DFT results

r2SCAN+rVV10 with HSE06 band edges run on InGaS3 in Cmc21, #36, native sulfur interstitial finished: charge-state transition level (2+/+) referenced to the VBM = 0.54 eV, charge-state transition level (2+/+) under the CBM = 2.23 eV, charge-state transition level (+/0) referenced to the VBM = 1.01 eV, charge-state transition level (+/0) under the CBM = 1.76 eV, charge-state transition level (0/2−) referenced to the VBM = 2.50 eV, charge-state transition level (0/2−) under the CBM = 0.27 eV